Calculated properties

| formula | symmetry | system | method | remark | calculated band gap [eV] | measured |
|---|---|---|---|---|---|---|
| CdBeSe2 | #122 | - | AK13 | - | 3.20 | - |
| Ca5PdAu4 | #123 | - | HISS | - | 0.00 | - |
| strontium peroxide | #63 | - | DFT-HSE06 | - | 4.40 | - |
| germanium disulfide | #137 | - | r2SCAN+D3(BJ) | - | 1.57 | GeS2 (phase not stated): band gap = 3.4 eV |
| Ra2PrBiO6 | #148 | - | DFT-r2SCAN | 4f levels left out | 2.65 | - |
| Tl2MnF8 | #2 | - | DFT-HSE06 | - | 0.47 | - |
| BiSbOS2 | #129 | - | DFT-HSE06 | - | 0.48 | - |
| La3ReO8 | #63 | - | DFT-r2SCAN | - | 2.29 | - |
| Li2Ba2ThS5 | #12 | - | r2SCAN+rVV10 | - | 2.16 | - |
| AgCu2PTe4 | #121 | - | DFT-HSE06 | - | 0.55 | - |
| Pu2TiF8 | #12 | - | r2SCAN+U | - | 0.14 | - |
| AuGaTe2 | #72 | - | DFT-HSE06 | - | 0.34 | - |
| Zr2Ni2Sn | #127 | - | DFT-r2SCAN | - | 0.00 | - |
| Ag7Hf6F31 | #148 | - | DFT-HSE06 | - | 4.83 | - |
| Mg5Zn4 | C2/m | - | DFT-r2SCAN | - | 0.00 | - |
| Fr2KYBr6 | Fm-3m | (110) surface, 12.4 Å film | DFT-HSE06 | - | 4.91 | - |
| Cd2Pb2SnS5 | #160 | - | HISS | - | 1.36 | - |
| La4AgCu3O4Se4 | #111 | - | DFT-HSE06 | - | 2.49 | - |
| Rb3Zn2MnF9 | #164 | - | DFT-HSE06 | - | 4.80 | - |
| Ca3W2O7 | I4/mmm | - | DFT-HSE06 | - | 0.00 | - |
| NaTiF5 | #15 | - | DFT-HSE06 | - | 6.31 | - |
| ThOsH6 | #166 | P = 2 GPa | DFT-HSE06 | - | 3.20 | - |
| Ga5Al2As4Sb3 | #160 | (10-10)-plane biaxial strain: -1% | HISS | - | 0.61 | - |
| lithium hexahydridoplatinate(IV) | #225 | (001)-plane biaxial strain: +1.2% | optB88-vdW | - | 2.93 | - |
| barium zinc fluoride | #36 | - | DFT-HSE06 | - | 7.16 | - |
| CsAuS2 | #127 | with the lattice vectors of RbAuS2 | r2SCAN+D3(BJ) | - | 1.13 | - |
| C13H13BrCuN2O2 | #2 | - | r2SCAN+rVV10 | - | 1.42 | - |
| ordered MgSiAs1.5P0.5 | #5 | - | DFT-HSE06 | - | 1.84 | - |
| Y5Rh2Au2 | #64 | - | DFT-r2SCAN | - | 0.00 | - |
| aluminum tribromide | #14 | - | DFT-PBE | it relaxed far from the starting structure | 4.27 | - |
| oxygen | #92 | - | HSE06+D3(BJ) | - | 3.88 | - |
| Eu4Bi3 | #220 | - | r2SCAN+rVV10 | - | 0.00 | - |